Simulation summary

ReO3-type UO₃ by LDA -> unit cell volume (Z = 1) 69.12 Å³, volume per atom 17.28 Å³
In₅BP₂As₄ (space group P1, No. 1) by PBE -> volume of the conventional unit cell (12 atoms) 319.1 Å³
SiC (space group I212121) by r2SCAN -> volume of the conventional unit cell 175.7 Å³, number of atoms in the cell 16
4H-Au (space group P6₃/mmc, No. 194) by PBEsol (remark: doubtful) -> unit cell volume (4 atoms) 69.17 Å³
MoRh (space group Amm2, No. 38) by PBEsol -> unit cell volume (Z = 6) 173.3 Å³
Cu₂CdSnSe₃S (space group Cm, No. 8) by HSE06 -> unit cell volume (16 atoms) 383.5 Å³
Li2GeWO6 (space group R-3) by LDA -> unit-cell volume (hexagonal axes) 281.6 Å³, number of atoms in the cell 30, volume per atom 9.385 Å³
CsBa₂SnS₄Cl (space group P2₁/c, No. 14) by RPBE -> unit cell volume 1239 Å³, number of atoms in the cell 36, volume per atom 34.41 Å³